DFT results

1. η-Mn3N2 (I4/mmm), (001) surface, ending in MnN over Mn: DFT-r2SCAN scalar surface stress ½ Tr f (positive if tensile) 3.8 N/m
2. Ni5Pr2B4(001) slab (#12), outermost layer a half-occupied layer of Ni, subsurface Pr: DFT-r2SCAN scalar surface stress ½ Tr f (positive if tensile) 2.0 N/m
3. Sn4Ir4Sr3(110) slab (#217), outermost layer a half-occupied layer of Sr, subsurface Sn: DFT-r2SCAN scalar surface stress ½ Tr f (positive if tensile) 1.1 N/m
4. silver tellurite (Ag2TeO3) (#14), (100) surface plane, outermost layer Ag2O, subsurface TeO: DFT-r2SCAN scalar surface stress ½ Tr f (positive if tensile) 0.3 N/m
5. β-bismuth tetratitanate(010) slab, outermost layer Bi2Ti4O11, subsurface Bi2Ti4O11: DFT-r2SCAN scalar surface stress ½ Tr f (positive if tensile) 0.6 N/m
6. Bi2FeGd6(10-10) slab (#189), outermost layer Gd, subsurface Bi: r2SCAN+rVV10 scalar surface stress ½ Tr f (positive if tensile) 0.3 N/m
7. Hg2CdSe2S (Cmc21), (110) surface, ending in HgCdSeS over Hg2Se2: r2SCAN+rVV10 scalar surface stress ½ Tr f (positive if tensile) 0.3 N/m
8. Zn2CuY2(010) slab (#12), outermost layer Zn2CuY2, subsurface Zn2CuY2: DFT-r2SCAN scalar surface stress ½ Tr f (positive if tensile) 0.6 N/m
9. full-Heusler FeCo2Ge(111) slab, outermost layer a half-occupied layer of Fe, subsurface Co: DFT-r2SCAN scalar surface stress ½ Tr f (positive if tensile) 1.9 N/m
10. Ru3Ba4O10(010) slab (#64), outermost layer O, subsurface Ba and RuO: DFT-r2SCAN scalar surface stress ½ Tr f (positive if tensile) 0.8 N/m
11. Ga4Pt2MgSc(100) slab (#38), outermost layer a half-occupied layer of MgPt, subsurface Ga: DFT-r2SCAN scalar surface stress ½ Tr f (positive if tensile) 0.8 N/m
12. Sc4O5(110) slab (#87), outermost layer a half-occupied layer of O, subsurface Sc and O: DFT-r2SCAN scalar surface stress ½ Tr f (positive if tensile) 1.2 N/m
13. scheelite-type barium molybdate(101) slab (#88), outermost layer Ba, subsurface O: DFT-r2SCAN scalar surface stress ½ Tr f (positive if tensile) 0.1 N/m
14. Pr3RuI3 (P21/m), (100) surface, ending in I over I and Pr: r2SCAN+rVV10 scalar surface stress ½ Tr f (positive if tensile) 0.1 N/m
15. Nb4CoSi (P4/mcc), (100) surface, ending in half a plane of Si over Nb: DFT-r2SCAN scalar surface stress ½ Tr f (positive if tensile) 3.0 N/m